Calculated properties

B25C6N25 (space group Pm) / the Bethe-Salpeter equation (on r²SCAN's bands) / Bethe-Salpeter binding energy Eb of the first singlet exciton: 0.717 eV / energy of the first bright exciton relative to the lowest singlet exciton: 0.000 meV / energy of the first non-dark singlet exciton relative to the lowest singlet: 0.000 meV / total oscillator strength per unit volume of the lowest-energy bright exciton: 2.25 per nm³ / lowest bright exciton oscillator strength for optimally polarised light: 6.7 per nm³ / ΔEST: 284.1 meV